According to r2SCAN, PaFe4Ni8 [I4/mmm] has a cell volume (26 atoms) of 315.6 Å³. According to r2SCAN+rVV10, silver(II) nitrate [C2/c] has a cell volume of 488.2 Å³, a number of atoms in the cell of 36 and a volume per atom of 13.56 Å³. At the PET-MAD-S 1.6 (machine-learned potential) level, K2PbSnGeTe4 [Cm] shows a cell volume (Z = 2) of 629.7 Å³. At the OFR2 level, Mg4Cu [C2/m] shows a cell volume of 395.8 Å³ and a number of formula units Z of 4. At the PET-OMAD-S (machine-learned potential) level, Zn4SnS5 [I4/mmm] shows a cell volume (20 atoms) of 347.5 Å³ and a volume per atom of 17.37 Å³. According to PET-OMat-S (machine-learned potential), ZrTiCu [Cm] has a cell volume (6 atoms) of 104.4 Å³ and a volume per atom of 17.39 Å³. At the r2SCAN level, TiV2O5 [C2/c] shows a cell volume of 332.2 Å³ and a number of atoms in the cell of 32. According to r2SCAN, Mn6PtGe [I422] has a cell volume of 231.0 Å³ and a number of atoms in the cell of 16.